Simulation summary

| formula | space group | theory | result |
|---|---|---|---|
| TcK3O5 | P3_121 | DFT-r2SCAN | ab-plane hole mass 32 m_e; c-axis hole effective mass 25 m_e |
| GaLiSiO4 | Pna2_1 | DFT-r2SCAN | c-axis hole effective mass 13 m_e; hole eff. mass (b direction) 14 m_e; hole eff. mass (a direction) 18 m_e |
| C7H11O15S2Sc3 | P-1 | r2SCAN+rVV10 | effective mass of holes at 10° to the b-axis 24 m_e |
| C14H18Ag2Br4N2 | P2_1/c | r2SCAN+rVV10 | effective mass of holes at 7° to the c-axis 7.8 m_e; mh at 7° to the (100) plane normal 38 m_e; hole eff. mass (b direction) 50 m_e |
| C14H11NO3S | P-1 | r2SCAN+rVV10 | effective mass of holes at 5° to the b-axis 6.1 m_e; effective hole mass along a direction tilted 11° from the normal to the a–b plane 29 m_e |
| TiLaO2N | P2_1 | DFT-r2SCAN | hole eff. mass (b direction) 0.49 m_e; mh at 4° to the (100) plane normal 4.5 m_e; effective mass of holes at 4° to the c-axis 17 m_e |
| C6H14N4 | C2/c | r2SCAN+rVV10 | hole eff. mass (b direction) 3.6 m_e; effective hole mass along a direction tilted 15° from the normal to the a–b plane 4.3 m_e; hole effective mass at 15 degrees from the crystallographic a direction 5.1 m_e |
| KS2O3 | Cc | DFT-r2SCAN | c-axis hole effective mass 5.2 m_e; hole eff. mass (b direction) 29 m_e |